r²SCAN+rVV10 predicts that plutonium(V) fluoride in No. 87 has a single-axis rms displacement u_rms (Pu, 0 K) of 0.035 Å and a single-axis rms displacement u_rms (F, 0 K) of 0.073 Å. an optimally tuned hybrid (PBE-based, with a spin-orbit correction) predicts that TlCl in Pm-3m has a calculated Eg,dir − Eg,fund (OT hybrid functional) of 0.33 eV. r²SCAN+rVV10 gives tetragonal NbPd₃(001) with a cubic Ca(100) overlayer a W_sep of 2.57 J/m², a closest atomic contact across the interface of 2.90 Å and a work function difference (Ca minus NbPd₃) of -1.53 eV. r²SCAN+U+rVV10 predicts that MnCd₂PbCl₈ in No. 10 has an energy above the convex hull of 44 meV atom⁻¹, a calculated density of 4.19 g/cc and a formation enthalpy with spin-orbit coupling of -1.361 eV atom⁻¹. r2SCAN predicts that CuMoCa₂ in No. 10 has an E_f of 0.0 eV atom⁻¹. r2SCAN gives TiHf₂N₃ in No. 71 a C44 of 133 GPa, a C55 of 227 GPa and a C66 of 144 GPa. r2SCAN gives Al₃LiON₃H in No. 12 an E_f of -1.7 eV atom⁻¹. PBEsol predicts that La2IrAg in R-3m (remark: without LO-TO splitting) has a maximum zone-center phonon frequency (no LO-TO splitting) of 138 cm-1. HSE03 gives substitutional chlorine on the bromine site in a sheet of Sr₂SeBr₂ (1-in-14 replacement) (remark: doubtful: the step to a band edge, which was taken from another method's bands, may not hold here) an electron affinity (EA) of 3.2 eV. SevenNet-l3i5 (machine-learned potential) gives Zn₂LaSrSi₂ in No. 164 (under biaxial strain of +2.25% in the (0001) plane) a cell volume per atom of 24 Å^3/atom. r2SCAN gives AuPt₄La₂P₃ in No. 115 a worst-axis resistivity scaling figure of merit ρ0 × λ of 32.1 ×10⁻¹⁶ Ω m². r²SCAN and r²SCAN+rVV10 predicts that SnAu₂F₈ in No. 2 has a highest LO frequency of the IR-active modes of 675 cm-1. HSE06 predicts that the (110) surface of Ca3Mn2Si3O12 in I41/a (ending in half a plane of O over 3 O, from the bulk band edges) has a surface electron affinity (EA) of 3.8 eV. optPBE-vdW gives ordered Ta₀.₅Nb₀.₅P in No. 25 (under biaxial strain of -1.5% in the (010) plane) a cell volume per atom of 16 Å^3/atom. PBE0 predicts that chalcopyrite AGS has a rigidity modulus μ of the isotropic aggregate of 22.6 GPa, a polycrystalline elastic modulus E of 60.8 GPa, an effective isotropic Poisson ratio of 0.347, a C11 of 88.7 GPa, a C12 of 55.9 GPa and a C13 of 56.6 GPa. When AgGaS2 (I-42d) is measured, the shear modulus is 19 GPa, the Young's modulus is 52 GPa, the Poisson's ratio is 0.37, the C11 is 87.9 GPa (tetragonal, single crystal, 298 K), the C12 is 58.4 GPa (chalcopyrite, Brillouin scattering) and the C13 is 59.2 GPa (tetragonal, single crystal, 298 K). r²SCAN shifted to the HSE06 gap predicts that TaCuO₃ in No. 148 has a refractive index n (λ → ∞) of 2.42, a high-frequency relative permittivity of 5.88, a refractive index n (λ = 589 nm) of 2.62, a birefringence Δn at long wavelengths of 0.181, a refractive-index anisotropy at 589 nm of 0.216 and an Abbe number Vd of 7.5.